Crystal, Symmetry, Method, Phonon energy below which half of the resistivity at 77 K lies [meV]
Mg4In2N, I41/amd, r2SCAN, 12
ScPd5As, P4/mmm, r2SCAN, 13
YZr4N4, I4/m, r2SCAN, 22
BiCu3Se4, I-42m, PBEsol with spin–orbit coupling, 6.0
LaNi4B, P6/mmm, r2SCAN, 13
ScZrSnC, P63mc, PBEsol with spin–orbit coupling, 13
HfTi2N3, Immm, PBEsol with spin–orbit coupling, 22
Ti4As3, I-43d, r2SCAN, 16
alpha-ThSi2-type LaSi2, I41/amd, r2SCAN, 14
TaIrGa, P-62m, r2SCAN, 14
C16 Zr2Ni, I4/mcm, r2SCAN, 12